Within HSE, Na4CuF6 (P-1, triclinic) is found to have a conventional cell volume (Z = 1) of 148.6 Å³.
Mg2Cd3S4Se (I-4m2, tetragonal) was studied in AM05, where its conventional cell volume equals 501.5 Å³ and its number of formula units Z equals 2.
Within r²SCAN, K2CdPb (Cmcm, orthorhombic) is found to have a conventional cell volume of 618.9 Å³, a number of formula units Z of 4 and a volume per atom of 38.68 Å³.
Ge7Si3C4 (R3m) was studied in GAM, where its conventional cell volume (hexagonal axes) equals 690.0 Å³, its number of formula units Z equals 3 and its volume per atom equals 16.43 Å³.
Within r²SCAN, Co2OS (I-42d, tetragonal) (remark: not the ground state; doubtful) is found to have a conventional cell volume of 194.3 Å³, a number of formula units Z of 4 and a volume per atom of 12.14 Å³.
Within r²SCAN, NiInC (P-1, triclinic) is found to have a conventional cell volume of 721.0 Å³ and a number of atoms in the cell of 48.
Ag3VS4 (I-42m, tetragonal) was studied in r2SCAN+rVV10, where its conventional cell volume equals 348.5 Å³ and its number of atoms in the cell equals 16.
W2GeSiO8 (Imm2, orthorhombic) was studied in GGA-PBE, where its conventional cell volume equals 246.4 Å³, its number of formula units Z equals 2 and its volume per atom equals 10.27 Å³.
Within SevenNet-0 (machine-learned potential), VMoGe4 (P21/m, monoclinic) is found to have a conventional cell volume of 189.2 Å³ and a number of atoms in the cell of 12.
BaPdP (P63/mmc, hexagonal) was studied in r²SCAN, where its conventional cell volume equals 146.4 Å³, its number of formula units Z equals 2 and its volume per atom equals 24.40 Å³.
Within r2SCAN+rVV10, Cu2O(SeO3) (copper oxoselenite) (C2/m, monoclinic) is found to have a conventional cell volume (28 atoms) of 395.4 Å³ and a volume per atom of 14.12 Å³.
Within r²SCAN, BaPtBi (P63/mmc) is found to have a conventional cell volume of 189.1 Å³, a number of atoms in the cell of 6 and a volume per atom of 31.52 Å³.
KAg2LaCl6 (R3) was studied in r2SCAN+rVV10, where its conventional cell volume (hexagonal axes, Z = 3) equals 831.9 Å³ and its volume per atom equals 27.73 Å³.
Within r2SCAN+rVV10, Cs3CdI5 (I4/mcm, tetragonal) is found to have a conventional cell volume of 1687 Å³ and a number of formula units Z of 4.
Within r²SCAN, Mg2SeS (R-3m, rhombohedral) is found to have a conventional cell volume (hexagonal axes) of 228.2 Å³ and a number of formula units Z of 3.
LuNbSi2 (Pmc21, orthorhombic) was studied in GGA-PBE, where its conventional cell volume (8 atoms) equals 138.5 Å³.